Calculated properties

According to r2SCAN, Cu2VGe (#123) has a nearest neighbours (Cu–Cu) of 2.56 Å and a nearest neighbours (V–Ge) of 2.56 Å.
At the r2SCAN level, MgZrZn3 (Cmcm) shows a nearest neighbours (Zn–Zn) of 2.46 Å, a nearest neighbours (Mg–Zn) of 2.82 Å and a nearest neighbours (Zr–Zn) of 2.90 Å.
According to r2SCAN, Sr3Rh7B2 (#166) has a nearest neighbours (Rh–B) of 2.17 Å, a nearest neighbours (Rh–Rh) of 2.69 Å, a nearest neighbours (Sr–Rh) of 3.12 Å and a nearest neighbours (Sr–Sr) of 3.22 Å.
At the r2SCAN level, FeRh5Cu2 (#139) shows a nearest neighbours (Rh–Cu) of 2.62 Å, a nearest neighbours (Fe–Rh) of 2.64 Å and a nearest neighbours (Rh–Rh) of 2.64 Å.
According to r2SCAN+rVV10, LaYP2 (R-3m) has a nearest neighbours (Y–P) of 2.88 Å and a nearest neighbours (La–P) of 2.98 Å.
According to r2SCAN, GaAlAsP (#160) has a nearest neighbours (Al–P) of 2.37 Å, a nearest neighbours (Ga–P) of 2.40 Å and a nearest neighbours (Al–As) of 2.43 Å.
According to r2SCAN, YAgIn2 (#139) has a nearest neighbours (Ag–In) of 2.92 Å, a nearest neighbours (Y–Ag) of 3.09 Å and a nearest neighbours (Y–In) of 3.20 Å.
At the r2SCAN level, Ba2Ir2Ga2B (#12) shows a nearest neighbours (Ir–B) of 1.93 Å, a nearest neighbours (Ir–Ga) of 2.47 Å and a nearest neighbours (Ba–B) of 3.10 Å.
According to r2SCAN+rVV10, BaCuSb2Te4 (Cmcm) has a nearest neighbours (Cu–Te) of 2.60 Å, a nearest neighbours (Sb–Te) of 2.93 Å and a nearest neighbours (Ba–Te) of 3.48 Å.
At the r2SCAN+U level, β-Sr2CrO4 shows a nearest neighbours (Cr–O) of 1.75 Å and a nearest neighbours (Sr–O) of 2.46 Å.
According to r2SCAN+rVV10, RbNa2LiI4 (Cmcm) has a nearest neighbours (Li–I) of 2.69 Å, a nearest neighbours (Na–I) of 3.15 Å and a nearest neighbours (Rb–I) of 3.63 Å.
At the r2SCAN level, PtSbSe (P213) shows a nearest neighbours (Pt–Sb) of 2.65 Å and a nearest neighbours (Pt–Se) of 2.66 Å.